Simulation summary

| crystal | symmetry | case | functional | result |
|---|---|---|---|---|
| Mg3In4 | Cmmm, No. 65 | - | r²SCAN | reflectance at 450 nm 84 %; reflectance at 550 nm 84 %; reflectance at 633 nm 83 %; reflectance at 650 nm 84 % |
| Ge4SSeTe2 | Fmm2, No. 42 | - | PBEsol | cell volume per atom 24 A^3/atom |
| cesium antimony iodide (Cs3Sb2I9) | P63/mmc, No. 194 | - | r2SCAN+rVV10 | E_above_hull 0.0 meV/atom; cohesive energy 2.54 eV/atom; density ρ 4.73 g/cm^3; spin-orbit-corrected formation energy per atom -1.020 eV/atom |
| KClF2 | C2/m, No. 12 | - | PBEsol | static relative permittivity 6 |
| BaNCOI(001) surface | Pnma, No. 62 | d_slab = 5.9 Å | PBEsol | surface ionization energy 6.3 eV |
| Ag2GeSiTe4 | Fmm2 | +1% uniaxial strain along [001] | r²SCAN | strain energy 0.224 meV/atom; uniaxial stress σ (positive in tension) 0.262 GPa |
| arsenic(V) sulfide (As2S5) | C2/c, No. 15 | p-type carriers | r2SCAN+SOC | thermopower at 900 K for a doping level of 1e+18 cm⁻³ 749 μV K⁻¹; thermopower at 900 K for a doping level of 1e+19 cm⁻³ 552 μV K⁻¹; thermopower at 900 K for a doping level of 1e+20 cm⁻³ 355 μV K⁻¹; thermopower at 900 K for a doping level of 1e+21 cm⁻³ 168 μV K⁻¹ |
| V3Mo2Ru | P4/mmm, No. 123 | 99Ru Mössbauer effect | r²SCAN | δ(Ru) relative to metallic Ru 0.07 mm/s; quadrupolar coupling constant at the Ru nucleus -0.38 mm/s; electric field gradient Vzz at Ru -4.97 ×10²¹ V/m²; asymmetry parameter of the electric field gradient at Ru 0.00 |
| La2Nb2N5 | C2/m | - | r²SCAN | lanthanum 5d occupation number per atom 1.4; normalized first moment of the occupied La 5d projected density of states about EF -3.76 eV; lanthanum 4f occupation number per atom 0.2; normalized first moment of the occupied La 4f projected density of states about EF -2.68 eV; niobium 4d occupation number per atom 3.0; normalized first moment of the occupied Nb 4d projected density of states about EF -4.39 eV |
| Cs2PdI2Br4(112) surface | I4/mmm, No. 139 | top layer Br, then I | r2SCAN+rVV10 | mean in-plane tensile surface stress 0.1 N/m |
| Mn2Pd3O8 | C2/m, No. 12 | at 300 kelvin | r2SCAN+U | κph 17 W/m·K; phonon thermal conductivity of the isotopically pure crystal 17 W/m·K; κ_lat (grain size 100 nm) 8.7 W/m·K; phonon thermal diffusivity Dph 6.3 mm²/s; volumetric specific heat at constant volume 2.67 MJ/(m³ K); heat-capacity-weighted relative anharmonic linewidth (% of phonon frequency) 1.1 |
| W6MoSn | Pm-3, No. 200 | - | PBEsol | lowest optical-branch frequency at the BZ center (negative for an imaginary mode) 88.05 cm⁻¹; λe-ph 0.529; mean free path le of conduction electrons at room temperature 4.264 nm |